Calculated properties

DFT (r2SCAN) gives La3SiO (#221) a mass density of 6.29 g/cm³, an energy above the lowest-energy combination of other phases of 102 meV per atom, an atomisation energy per atom of 5.35 eV per atom and a D(EF) of 0.79 per eV per atom. DFT (r2SCAN) gives cadmium metagermanate ilmenite a mass density of 6.83 g/cm³, an energy above the lowest-energy combination of other phases of 12 meV per atom and an atomisation energy per atom of 4.33 eV per atom. As measured, CdGeO3 (diopside type, C2/c) has a density of 5.7 g/cm³ (direct density measurement). DFT (PBE) gives sodium zinc antimonide (NaZnSb) (#129) a mass density of 4.66 g/cm³, an atomisation energy per atom of 1.94 eV per atom and a D(EF) of 0.13 per eV per atom. DFT (r2SCAN) gives Al9Ir2Ba (#191) a mass density of 5.45 g/cm³, an energy above the lowest-energy combination of other phases of -33 meV per atom, an atomisation energy per atom of 4.68 eV per atom and a D(EF) of 0.13 per eV per atom. DFT (r2SCAN) predicts that CoLi2H7 (#102) has a mass density of 1.94 g/cm³ and an atomisation energy per atom of 2.64 eV per atom. DFT (r2SCAN) predicts that ScTl2S2Cl (#11) has a mass density of 5.87 g/cm³ and an atomisation energy per atom of 4.00 eV per atom. r2SCAN+U gives LiCrVO4 (Imma) a mass density of 4.09 g/cm³ and an energy above the lowest-energy combination of other phases of 23 meV per atom. DFT (r2SCAN) predicts that PbLa (#123) (without spin polarization) has a mass density of 9.08 g/cm³, an atomisation energy per atom of 4.11 eV per atom and a D(EF) of 0.928 per eV per atom. r2SCAN+rVV10 gives CuRbSb2Se4 (#63) a mass density of 5.53 g/cm³, an energy above the lowest-energy combination of other phases of 33 meV per atom and an atomisation energy per atom of 3.17 eV per atom. DFT (r2SCAN) gives Tl3Pt4Rb3 (#65) a mass density of 9.24 g/cm³, an atomisation energy per atom of 3.29 eV per atom and a D(EF) of 0.28 per eV per atom. DFT (r2SCAN) predicts that VTi2CaNaSiO10 (#4) has a mass density of 3.46 g/cm³ and an atomisation energy per atom of 6.21 eV per atom. DFT (r2SCAN) gives Rh4B3 (#62) a mass density of 10.02 g/cm³, an energy above the lowest-energy combination of other phases of 153 meV per atom, an atomisation energy per atom of 6.01 eV per atom and a D(EF) of 0.60 per eV per atom. DFT (r2SCAN) gives MoNaK2F6 (#225) a mass density of 3.39 g/cm³, an energy above the lowest-energy combination of other phases of 7 meV per atom and an atomisation energy per atom of 4.30 eV per atom. Experimentally, it has a density of 3.2 g/cm³ (elpasolite, powder). DFT (PBE) gives SnRh3 (#123) a mass density of 11.47 g/cm³, an atomisation energy per atom of 5.35 eV per atom and a D(EF) of 0.80 per eV per atom. r2SCAN+U predicts that FeScO2 (R-3m) has a mass density of 4.23 g/cm³, an energy above the lowest-energy combination of other phases of 211 meV per atom and a D(EF) of 0.06 per eV per atom. r2SCAN+rVV10 predicts that ordered BaBr0.5Cl1.5 (#224) has a mass density of 3.79 g/cm³, an energy above the lowest-energy combination of other phases of 50 meV per atom and an atomisation energy per atom of 4.53 eV per atom.